First-principles data

compound, symmetry, case, theory, remark, result, observed
GeNb2O7, P1, -, r2SCAN+rVV10, -, "computed smallest direct band-gap energy Eg,dir 2.91 eV", -
Fe₇₇B₁₃Nb₁₀ metallic glass, -, -, r2SCAN, a learned potential made the glass, density 7.63 g/cm3, -
Cu₂MgSiTeSe₃, Cm, Te-site vacancy, HSE06, further charges may be stable, E(+2/+1) - E_VBM 0.17 eV; E_CBM - E(+2/+1) 1.61 eV; E(+1/0) - E_VBM 0.35 eV; E_CBM - E(+1/0) 1.43 eV, -
Li₂YPuS₄, P2/m, -, r2SCAN, -, energy above the ground-state hull 10 meV/atom; crystal binding energy relative to isolated atoms 4.80 eV/atom; density 4.70 g/cm3; formation energy with SOC -2.003 eV/atom, -
SrLaCuRuO₆, Pc, -, r2SCAN, -, energy above the ground-state hull 5 meV/atom; crystal binding energy relative to isolated atoms 5.48 eV/atom; density 6.59 g/cm3, -
Sc₈CoCu₂, C2/m, "(100) face, outermost layer Sc, subsurface Cu", r2SCAN, -, surface energy σ 1.5 J m-2, -
Pn-3m SiC2N4(111) on R-3m MgB9N(0001), -, -, r2SCAN+rVV10 with HSE06 band edges, -, VBO (SiC₂N₄ relative to MgB₉N) -2.39 eV; CBO (SiC₂N₄ relative to MgB₉N) 0.82 eV, -
V₂SiSe₄, Pnma, temperature: 300, Boltzmann equation in r2SCAN, without scattering by spins, mean κ_lat at T = 300 K obtained by solving the phonon Boltzmann equation with r2SCAN force constants 7.60 W/(m·K); 300 K lattice thermal conductivity (LTC) in the lowest-κ direction from r2SCAN Boltzmann transport calculations 5.88 W/(m·K); ratio of largest to smallest principal lattice thermal conductivity at 300 K from the phonon Boltzmann equation at the r²SCAN level 1.66, -
Ca₄MgSi₂N₆, Fddd, -, r2SCAN, -, a-axis hole effective mass 0.60 m_0; hole effective mass along the c axis 5.0 m_0; b-axis hole effective mass 22 m_0, -
Y₃Co₄Ge₁₃, Pm3̄n, -, r2SCAN, -, computed band gap 0.0 eV, -
MgTi₃Pd₁₂, P4/mmm, -, r2SCAN, -, ⟨V_Bader⟩(Mg) 5.5 Å3; ⟨V_Bader⟩(Ti) 9.6 Å3; ⟨V_Bader⟩(Pd) 17.0 Å3, -
Mn₃Al₂Si₃O₁₂, Ia3̄d, -, r2SCAN+U, -, conduction-band density-of-states effective mass 0.45 m_0; effective density of states for electrons at T = 300 K 7.7e+18 cm⁻³; separation between the lowest conduction band and the next one of the same spin 0.44 eV; DOS effective mass m*_DOS (holes) 18 m_0; valence-band effective DOS at 300 K 1.9e+21 cm⁻³; energy offset ΔE to the next same-spin valence band 0.00 eV, -
Zn₈Al, I4/mmm, -, r2SCAN, -, worst-axis ρ0λ 7.26 ×10⁻¹⁶ Ω m², -
SrRh4P3, P4/mmm, "Se substituting for P (4-fold site), 1 in 12", HSE06, -, energy of substitution 0.7 eV, -
3R-WS₂, -, n-type carriers, r2SCAN + SOC, "The undoped crystal's own electrons and holes change the coefficient by 10 μV/K or more up to 10¹⁸ per cm³ at 900 K, and the second set's often at heavier doping and lower temperature too. Those values hang on the gap, and on giving electrons and holes the same relaxation time. r2SCAN usually makes a gap too narrow. HSE06 gives these bands a gap of 1.45 eV", S at carrier concentration 1e+18 cm⁻³ and T = 900 K -685 μV K⁻¹; S at carrier concentration 1e+19 cm⁻³ and T = 900 K -525 μV K⁻¹; S at carrier concentration 1e+20 cm⁻³ and T = 900 K -333 μV K⁻¹; S at carrier concentration 1e+21 cm⁻³ and T = 900 K -168 μV K⁻¹, -
La₂Pd₆Al, R3̄m, -, r2SCAN, -, shear modulus 37.4 GPa; modulus of elasticity in tension 101 GPa; Poisson's coefficient ν 0.35; density 9.12 g/cm3; bulk modulus −V(∂P/∂V) 116 GPa; universal elastic anisotropy (AU) 0.19, -
Hf₃AgN, Cmcm, -, r2SCAN, -, unscreened plasma energy of the conduction electrons 3.31 eV; smallest eigenvalue of the unscreened plasma frequency tensor 2.59 eV; energy of the lowest plasmon mode 15.35 eV; total solar absorptance of an opaque surface 48 %; visible light transmission (VLT) through a 10 nm film 24 %; hyperbolic bandwidth 0.00 eV, -
HoCoB5O10, P21/c, -, r2SCAN+U, -, elastic stiffness constant C11 229 GPa; elastic stiffness constant C12 106 GPa; elastic stiffness constant C13 138 GPa; elastic stiffness constant C22 271 GPa; elastic stiffness constant C23 122 GPa; elastic stiffness constant C33 287 GPa, -
ThRuAsO, P4/nmm, -, r2SCAN, -, "logarithmic moment ω_log of the Eliashberg spectral function at the r2SCAN level 13.3 meV; λL (clean limit, r2SCAN) 114 nm; coherence length ξ of the defect-free superconductor calculated with the r2SCAN functional 23 nm; superconducting gap variation over the Fermi surface (r2SCAN) 11 %; r2SCAN-calculated λ × mean-squared phonon energy 351 meV²", -
SrCu₂Sn₂, C2/m, -, r2SCAN, -, EFG Vzz (Sr) -3.36 ×10²¹ V/m²; electric field gradient asymmetry η at the strontium nucleus 0.84; unsigned quadrupole coupling constant (QCC) of Sr 24.8 MHz; highest-frequency Sr NQR line 3.89 MHz; EFG Vzz (Cu) 2.61 ×10²¹ V/m²; electric field gradient asymmetry η at the copper nucleus 0.40, -
hexagonal BaBr₂, -, -1.5% uniaxial strain along [1-100], r2SCAN, -, lowest zone-center optical phonon frequency (negative if imaginary) 37.40 cm^-1; average electronic part of the relative permittivity 3.462; mean long-wavelength refractive index 1.861, unstrained BaBr2 (Pnma): refractive index 1.793 (at 589 nm)
TmCuB₅O₁₀, Ibam, -, r2SCAN, -, ratio of bulk to shear moduli (K/G) 2.16; longitudinal speed of sound 7.10 km/s; sound velocity vT (shear mode) 3.80 km/s; Debye velocity 4.24 km/s; TD 592 K; minimal lattice thermal conductivity (k_min) 1.8 W/(m·K), -
K₂AgMnBr₅, Cmc2₁, -, r2SCAN+U+rVV10, -, conduction-band density-of-states effective mass 0.41 m_0; effective density of states for electrons at T = 300 K 6.5e+18 cm⁻³; separation between the lowest conduction band and the next one of the same spin 0.44 eV; effective mass of a hole (m*h) 6.9 m_0; DOS effective mass m*_DOS (holes) 7.9 m_0; valence-band effective DOS at 300 K 5.6e+20 cm⁻³, -
Ge₂Si, Cmc2₁, -, HSE06, -, computed band gap 0.8 eV, -